Computed values

Compound, Space group, System, Theory, Remark, Result, observed
MgMnRhCu, No. 119, -, r2SCAN, -, Mn quadrupolar coupling constant CQ (absolute value) 10.7 MHz; frequency of the uppermost Mn NQR line 3.22 MHz; electric field gradient (EFG) Vzz at rhodium nuclei 2.89 ×10²¹ V/m²; asymmetry parameter η of the Rh EFG tensor 0.00; electric field gradient (EFG) Vzz at copper nuclei 2.55 ×10²¹ V/m²; asymmetry parameter η of the Cu EFG tensor 0.00, -
TaPd2, No. 63, -, HSE06, doubtful, N(E) within ~0.4 eV of EF 0.331 states/eV per atom, -
Mg2Sc6N, No. 225, "neutral Sc_i, 36-atom simulation cell", LDA, -, N(E) within ~0.4 eV of EF 1.156 states/eV per atom, -
CaMnSb2(100) slab, No. 129, film 6.4 angstroms in thickness, PBEsol, not the ground state, work function Φ 3.81 eV, -
Na6MgO4, P63mc, (11-20) surface, r2SCAN+rVV10, -, E_surf 0.70 J/m², -
siderite (FeCO3), R-3c, -, LAK, -, length of lattice vector a 4.715 Å; lattice parameter c 15.449 Å, "a = 4.691, c = 15.379 Å (calcite type)"
lacunar spinel GeV4S8, -, -, r2SCAN, -, direction-averaged coefficient of linear thermal expansion (CLTE) at 300 K 11.3 ppm/°C; average linear CTE (300–1000 K) 12.3 ppm/°C; fully quasi-harmonic thermal expansion coefficient at 300 K 11.8 ppm/°C; thermal expansivity due to electrons -0.1 ppm/°C; mean Gruneisen coefficient γ(300 K) 1.04; rate of pressure rise with temperature at constant volume at 300 K 2.1 MPa/K, -
Ag3NbSe4, P-43m, -, r2SCAN+rVV10 and r2SCAN, -, maximum longitudinal piezoelectric stress coefficient 0.08 C/m2; longitudinal piezoelectric d constant maximised over direction 6.2 pC/N; maximum shear piezoelectric response d_shear 10.7 pC/N; hydrostatic piezoelectric strain coefficient (magnitude) 0.0 pC/N; max. longitudinal piezo voltage constant g 117 mV m/N; maximum thickness-mode electromechanical coupling coefficient k_t² 0.3 %, -
BaSrSn, No. 62, -, r2SCAN, -, "slope of Eg versus pressure -48.1 meV/GPa; calculated bandgap volume deformation potential αV 1.24 eV; calculated direct band gap deformation potential ∂Eg,dir/∂ln V 1.24 eV; bulk modulus (K) 25.8 GPa", -
CuAlSi2N4, I-4, -, r2SCAN+rVV10, -, B0 239 GPa, -
BaCu2SnSe4, Ama2, -, Boltzmann equation in r2SCAN, -, "relative coherence contribution to the lattice thermal conductivity at 300 K (r2SCAN) 13.14 %; κL,max/κL,min at 300 K (r2SCAN, BTE) 1.41; lattice thermal conductivity along the least conductive direction at 300 K (BTE, r2SCAN) 0.96 W/mK; mode-averaged phonon linewidth normalized by frequency at 300 K with the r2SCAN meta-GGA 4.9 %; directionally averaged lattice thermal conductivity κL at 300 K from the r2SCAN phonon BTE 1.17 W/mK", -
Rb2KUSe4, No. 10, -, r2SCAN+rVV10, -, b-axis electron effective mass 3.0 m₀; effective mass of electrons in the [101] direction 34 m₀, -